Crystal, Symmetry, Theory, Remark, Result
PdZrCu₂, No. 123, PBEsol, -, unit cell volume 58.97 Å³; number of formula units Z 1
Co₄MoTa, No. 216, HSE06, "doubtful: a missing or small moment may come from starting with too little spin, or none", unit-cell volume (24 atoms) 285.9 Å³; volume per atom 11.91 Å³